DFT results

- Sr3Pb3Sn2O2 (R-3m), 1 + 1 superlattice: r2SCAN+rVV10 density of states N(E) averaged over approximately E_F ± 0.4 eV 0.264 states/eV per atom
- Y2GaTe (R-3m): OFR2 density of states N(E) averaged over approximately E_F ± 0.4 eV 0.480 states/eV per atom
- BiSc2Te (C2/m): HISS+SOC density of states N(E) averaged over approximately E_F ± 0.4 eV 0.447 states/eV per atom
- phi-In2Ag (I4/mcm), Cd substitutional on Ag, 25% Cd substitution: r2SCAN density of states N(E) averaged over approximately E_F ± 0.4 eV 0.364 states/eV per atom
- WMoGe4 (Cmmm), neutral Ge vacancy (next to 5 Ge, 3 Mo and 2 W), 36-atom cell: HSE06 density of states N(E) averaged over approximately E_F ± 0.4 eV 0.294 states/eV per atom
- L12 CrPt3 (Pm-3m): PBEsol density of states N(E) averaged over approximately E_F ± 0.4 eV 1.085 states/eV per atom, spin polarization near the Fermi level 58.55 %, largest on-site spin moment 2.693 μ_B [experiment: ordered moment 2.22 μB (for Cr, 300 K, ordered alloy)]
- Co3Mn2Si (Cmmm): BEEF-vdW density of states N(E) averaged over approximately E_F ± 0.4 eV 0.533 states/eV per atom, spin polarization near the Fermi level 75.83 %, largest on-site spin moment 3.081 μ_B
- hexagonal TiB2: M11-L density of states N(E) averaged over approximately E_F ± 0.4 eV 0.149 states/eV per atom